Calculated properties

Formula  Symmetry  Method  Phonon entropy at 50 K [J/(mol K)]  Phonon entropy at 100 K [J/(mol K)]  Phonon entropy at 200 K [J/(mol K)]  Phonon entropy at 298 K [J/(mol K)]  Phonon entropy at 600 K [J/(mol K)]  Phonon entropy at 1000 K [J/(mol K)]
barium strontium manganese oxide BaSrMnO4  I4mm  r2SCAN+U  9.1  38.5  102.9  156.1  266.7  352.8
melilite-type Ba2CoSi2O7  -  r2SCAN+U  23  74  172  250  421  564
lithium lutetium tungsten oxide LiLuW2O8  P2/c  r²SCAN  22  66  158  239  414  558
calcium bismuth hydride Ca2BiH  P4/nmm  r²SCAN  17.2  48.0  92.4  122.8  183.6  232.4
gallium aluminum phosphide GaAl2P3  Cc  r²SCAN  7.8  31.8  86.4  132.6  227.4  301.2
Y2Se2S  Immm  r2SCAN+rVV10  18.5  60.5  129.0  175.0  260.0  323.0
Ag2ScGaSe4  I-4  r2SCAN+rVV10  73.6  151.2  264.0  337.6  473.6  574.4
Gd3CuSiS7  P6_3  r²SCAN  36  114  253  355  551  702
KCd(CO3)F  P-6c2  r²SCAN  23.1  65.8  133.0  180.6  279.3  360.5
YCrOTe2  C2/m  r²SCAN  20.0  60.5  123.5  167.0  250.5  313.0
OsSbS  P2_1/c  r²SCAN  5.1  22.2  56.1  81.6  130.8  168.3
Ca2AlGeP  P2_1/m  r²SCAN  13.5  47.5  109.5  153.5  236.5  299.5